DFT results

With r²SCAN, we obtain for SnAlF₅ (space group Immm) a wavenumber of the lowest-lying optical phonon at the Brillouin zone centre (negative if imaginary) of -31.65 1/cm.

Calculations on O substituting for N (site 2 of 2) in Ta2N (space group P-31m) (1 in 9) with AM05 yield a density of states within about 0.4 eV of the Fermi energy of 0.429 states/eV per atom.

With r²SCAN, we obtain for Nb2AsP (space group Cm) (+1.5% uniaxial strain along [001]) a maximum distance from As to its first-shell neighbors of 2.633 Å and an average Poisson strain of -0.482 %.

Calculations on CaB₆O₁₀ (space group P2₁/c) with r²SCAN yield a root-mean-square displacement of Ca along one axis at 0 K of 0.052 Å, a root-mean-square displacement of B along one axis at 0 K of 0.053 Å and a root-mean-square displacement of O along one axis at 0 K of 0.057 Å.

Calculations on n-type conduction in BiTaF₈ (space group P2₁/m) with r2SCAN+SOC yield a S at carrier concentration 1e+18 cm⁻³ and T = 300 K of -665 μV K⁻¹, a S at carrier concentration 1e+19 cm⁻³ and T = 300 K of -467 μV K⁻¹, a S at carrier concentration 1e+20 cm⁻³ and T = 300 K of -272 μV K⁻¹ and a S at carrier concentration 1e+21 cm⁻³ and T = 300 K of -96 μV K⁻¹.

Calculations on EuAgSeF (space group P4/nmm) (+3% strain along the [110] axis, no transverse cell relaxation) with GGA-PBEsol yield a wavenumber of the lowest-lying optical phonon at the Brillouin zone centre (negative if imaginary) of 44.23 1/cm.

With r²SCAN, we obtain for La2OS2 (space group P21/c) an electron–LO-phonon coupling constant α_e of 3.08, an e⁻ polaron binding energy of 139 meV and an average ħω_LO of 43 meV.

With r²SCAN, we obtain for Sr2Rh2GeSi (space group P4mm) (-2% biaxial strain in the (001) plane) a density of states within about 0.2 eV of the Fermi energy of 0.484 states/eV per atom and an average in-plane stress (σ_xx + σ_yy)/2 (tensile > 0) of -2.954 GPa.

With HSE06, we obtain for Tl2PbPuBr8 (space group P2/m) a computed minimum vertical gap between the valence and conduction bands of 0.87 eV.

Calculations on Nb₄Ru (space group C2/m) with r²SCAN yield a Nb 4d PDOS at E_F (states/eV/Nb atom) of 0.62 and a Ru 4d PDOS at E_F (states/eV/Ru atom) of 0.57.

Calculations on a film of trigonal Sc₂C(0001) on rhombohedral NaErS₂(101̄4) with r2SCAN+rVV10 with HSE06 band edges (remark: this method failed a lab check: a barrier's change between two metals on one substrate; 4f levels left out) yield an n-type SBH of 0.21 eV and a p-type SBH of 2.93 eV.

Calculations on CaCdSn2As4 (space group I-4) with r2SCAN+rVV10 yield a crystal density of 4.82 g/cm3, an energy relative to competing phases of 109 meV atom⁻¹ and an atomization energy per atom of 3.19 eV per atom.

With LDA, we obtain for B₃PAsSb (space group P3m1) ((0001) plane strained biaxially by -2.25%) a computed band gap of 0.3 eV.

With r²SCAN, we obtain for LaCu2Al4Si (space group P4/nmm) an intensity reflection coefficient at 450 nm of 53 %, an intensity reflection coefficient at 550 nm of 52 %, an intensity reflection coefficient at 633 nm of 51 % and an intensity reflection coefficient at 650 nm of 51 %.

With r²SCAN, we obtain for a dilute Zr solute in B2 TiRu (space group Pm-3m) a Zr solution energy E_sol of -1.05 eV, a Zr solution enthalpy at saturation of 0.39 eV, a Zr solute misfit volume ΔV of 6.0 Å3 and a binding energy E_b of the Zr–vacancy pair of 0.18 eV.

With LDA, we obtain for Hf₅CN₄(110) (space group C2/m) (t_film = 9.1 Å) a work function φ of 3.3 eV.

Calculations on YB₂C₄ (space group Ibam) with GGA-PBEsol yield a magnetic moment per atom of 0.0 μB/atom.

With r2SCAN+D3(BJ), we obtain for Na₂CsNbO₄ (space group I4̄2m) ((001) plane strained biaxially by -2%) a wavenumber of the lowest-lying optical phonon at the Brillouin zone centre (negative if imaginary) of 90.95 1/cm, a direction-averaged optical dielectric constant of 2.889, a n_∞ (orientational average) of 1.700 and a birefringence (n_e − n_o) of 0.013.

With HSE06, we obtain for a substitutionally disordered alloy of Al₁.₇₉₂Ga₀.₂₀₈O₃ (space group C2/m) a computed band gap of 6.2 eV.

With r2SCAN+rVV10, we obtain for ErBiCl₆ (space group C2) a hole effective mass at 15° from the normal to the bc plane of 2.1 mₑ, a m_h* (15° from c) of 4.1 mₑ and a hole eff. mass (b direction) of 5.4 mₑ.

Calculations on V₄OF₁₁ (space group C2) with r2SCAN+U yield a Bader partial charge averaged over V sites of 2.20 e, a Bader partial charge averaged over O sites of -0.91 e and a Bader partial charge averaged over F sites of -0.72 e.

Calculations on monoclinic Ta₂O₅(111)/rhombohedral BaSiF₆(101̄0) with r2SCAN+rVV10 yield an ideal work of separation of 0.722 J m⁻², a smallest cross-interface atomic separation of 2.28 Å and an interface dipole barrier of 0.793 eV.

With BLYP, we obtain for zinc-blende AlAs (space group F-43m) a stiffness matrix element C33 of 98.9 GPa, a stiffness matrix element C44 of 52.1 GPa and a stiffness matrix element C66 of 52.1 GPa. In the lab, AlAs (F-43m) shows a C44 of 57.2 GPa (zinc blende, 300 K).

Calculations on a substitutionally disordered alloy of Si₁.₈₈₉Ge₁.₁₁₁N₄ (space group P6₃/m) with r²SCAN yield a formation energy of -0.9 eV per atom.

With r²SCAN, we obtain for Ca₄Zn₂Ga (space group R3̄m) (remark: metallic, and in good metals electrons carry most of the heat) a bulk/shear modulus ratio of 1.65, a longitudinal wave velocity of 4.13 km/s, a transverse wave speed c_T of 2.39 km/s, an average acoustic velocity of 2.65 km/s, a T_D of 261 K and a κ_min of 0.54 W/m·K.

Calculations on LaPt₂Ag₂ (space group I4/mmm) with r²SCAN yield a L* of 75, a CIE 1976 a* coordinate of 0.00, a CIELAB b* (+ yellow, − blue) of 6 and a metric chroma C*_ab of 6.

With r²SCAN, we obtain for Sc6As2P3Te (space group C2/m) an avg. Bader vol. (Sc) of 11.0 Å3, an avg. Bader vol. (As) of 30.2 Å3, an avg. Bader vol. (P) of 28.3 Å3 and an avg. Bader vol. (Te) of 33.5 Å3.

Calculations on Fe2P-type Pd₂Si(112̄1)/B3 AlSb(110) with r2SCAN+rVV10 yield a smallest cross-interface atomic separation of 2.50 Å and an interface dipole barrier of 0.57 eV.

Calculations on Sr₂FeF₇ (space group P2₁/c) with r2SCAN+U yield a cell volume per atom of 13 A^3/atom.

Calculations on Sc₃Mg₃PtSi₂ (space group P6̄2m) with r²SCAN yield a bulk modulus of 89 GPa.

Calculations on Mg₃CuAu₄ (space group P4/mmm) with r²SCAN (remark: metallic, and in good metals electrons carry most of the heat) yield a bulk/shear modulus ratio of 3.30, a longitudinal wave velocity of 3.56 km/s, a transverse wave speed c_T of 1.65 km/s, an average acoustic velocity of 1.86 km/s, a T_D of 217 K and a κ_min of 0.59 W/m·K.

Calculations on BaSr₂MgSb₂O (space group I4mm) with HSE06 yield a computed band gap of 1.4 eV.